r2SCANh gives AuLi$_4$Cl$_5$ in P2/c a calculated band gap of 3.6 eV.
PBEsol predicts that MoHf$_3$N$_4$ in P$\bar{6}$m2 has a density of 12.98 g/cm³, a mean distance to the nearest neighbour of 2.212 Å, a lattice constant a of 3.055 Å, a lattice constant c of 10.88 Å and a mean distance from the Mo site to its 6 nearest neighbours of 2.189 Å.
r2SCAN gives InAgLu in P$\bar{6}$2m (nonmagnetic calculation) a bulk modulus of 83 GPa.
PBE predicts that LaGdFeSi2 in C2/m has a net moment of 0.0 μB/atom.
phonons alone in PBEsol, at 300 K predicts that Ac2Al2I in P63/mmc has a mean free path of electrons at 300 K of 10.0 nm.
r2SCAN+rVV10 predicts that SnMn$_3$Rb$_2$As$_4$ in C222 has a calculated band gap of 0.2 eV.
PET-MAD-S 1.6 (machine-learned potential) gives Sr$_2$NF in R$\bar{3}$m an elastic constant C44 of 37.47 GPa, a Poisson's ratio (Hill average) of 0.208, a longitudinal speed of sound in a polycrystal of 4.981 km/s, a transverse speed of sound in a polycrystal of 3.022 km/s and an elastic Debye temperature of 372.3 K.
HSE06 predicts that Ca$_2$KCs$_2$F$_7$ in I4/mmm has a calculated band gap of 8.1 eV.
r2SCAN gives FeTc$_3$Cs$_2$As$_4$ in P4/nmm a density of 6.34 g/cm³, an energy above competing phases of 82 meV/atom, a cohesive energy of 3.99 eV/atom and a states at Fermi level of 0.82 per eV per atom.
HSE06@PBE predicts that Mg2STe in P4/mmm (at 4 GPa) has a calculated smallest direct gap of 2.128 eV.
HSE06 with spin-orbit coupling gives ThPbI$_6$ in R3 a spin splitting at the valence edge in HSE06 of 88 meV and a valley splitting of the valence edge in HSE06 of 0.000 meV.
r2SCAN gives the Sn$_2$Pt$_2$La (1 1 2) surface in P4/nmm a surface energy of 1.0 J/m2.